Simulation summary

Crystal & Space group & Method & Result \\
\hline
Ga$_{5}$P$_{3}$As$_{2}$ & No. 44 & DFT (r2SCAN) & frequency of the lowest Γ-point optical mode (negative values denote imaginary frequencies) 70.71 cm^-1; orientation-averaged linear thermal expansion coefficient α$_{L}$(300 K) 5.162 10⁻⁶/K; thermodynamic Grüneisen parameter γ$_{th}$ at room temperature 0.727; constant-pressure heat capacity (Cp) at room temperature 223.8 J/(mol K); entropy at 298.15 K 283.4 J/(mol K) \\
Al$_{3}$AsSb$_{2}$ & No. 156 & PET-OMAD-S (machine-learned potential) & frequency of the lowest Γ-point optical mode (negative values denote imaginary frequencies) 45.12 cm^-1; orientation-averaged linear thermal expansion coefficient α$_{L}$(300 K) 2.549 10⁻⁶/K; α$_{⊥c}$(300 K) 2.936 10⁻⁶/K; linear thermal expansivity along c at room temperature 1.776 10⁻⁶/K; thermodynamic Grüneisen parameter γ$_{th}$ at room temperature 0.299; constant-pressure heat capacity (Cp) at room temperature 135.78 J/(mol K) \\